Simulation summary

Task: estimate the PBEsol result for Co2NiAl (C2/m).
Answer: unit cell volume (Z = 2) 87.78 Å³

Q: What does r2SCAN give for BaMg3O4 (Pm-3m)?
A: The volume of the unit cell is 108.7 Å³, the number of atoms in the cell is 8 and the volume per atom is 13.58 Å³.

Task: estimate the r2SCAN result for YAlBN3 (P3m1).
Answer: unit cell volume (Z = 1) 67.52 Å³

Task: estimate the r2SCAN result for Na3TcO5 (R-3m).
Answer: cell volume (hexagonal axes) 884.0 Å³ and number of formula units Z 6